DFT results

Ba2ZnO3 in C2/c, free carriers (electrons)
functional: r2SCAN + SOC
highest power factor over relaxation time (300 K): 5.4 ×10¹⁰ W/(m K² s)
highest power factor over relaxation time (600 K): 16 ×10¹⁰ W/(m K² s)
highest power factor over relaxation time (900 K): 27 ×10¹⁰ W/(m K² s)

NiCr5O9 in P-3
functional: r2SCAN+U shifted to the HSE06 gap
refractive index at long wavelengths: 2.43
electronic permittivity: 5.91
refractive index at 589 nm: 2.67
birefringence at long wavelengths: 0.097
birefringence at 589 nm: 0.135
onset of direct absorption at 1 per μm: 1.80 eV

SrCuHg2F8 in P-1
functional: r2SCAN+U
magnetisation: 0.068 T

CrMoO4 in Cmmm
functional: r2SCAN+U
remark: has imaginary modes; without LO-TO splitting
highest zone-center phonon: 778 cm-1

Ta2Si(112) surface in I4/mcm
functional: r²SCAN
work function: 4.08 eV

potassium magnesium hydride (110) (Pm-3m)/potassium hydride (110) (Fm-3m) heterojunction, lattice match 2
functional: r2SCAN+rVV10 with HSE06 band edges
valence offset (film less substrate): -0.714 eV
conduction offset (film less substrate): -1.60 eV

Sc6Zr2O in C2/m
functional: r²SCAN
mean Bader charge (Zr): -1.37 e
mean Bader charge (O): -1.57 e

IrAsTe in P2_1/c
functional: r²SCAN
electron mass (along b): 0.35 m_e
electron mass (at 18° from the normal to the bc plane): 0.53 m_e
electron mass (at 18° from c): 0.62 m_e